Calculated properties

According to DD-RSH-CAM, Li on Sr's site in SrGa2O4 (P21/c) (site 4e at 0.22 0.61 0.23) has a transition level ε(0/-) measured from the VBM of 2.56 eV and a transition level ε(0/-) measured down from the CBM of 4.06 eV.

At the MACE-MPA-0 (machine-learned potential) level, La2 Pt1 Se1 (#166) shows a wavenumber of the lowest-lying optical phonon at the Brillouin zone centre (negative if imaginary) of 71.34 cm⁻¹.

According to r2SCAN, Ga1 Mg4 Rh2 Si1 (#187) has a Si 3p PDOS per atom integrated over occupied states of 3.4 and an occupied Si 3p band center relative to the Fermi level of -3.23 eV.

According to r2SCAN, Ag1 Rh1 S4 Sn1 (#74) has a me* of 0.37 m_e.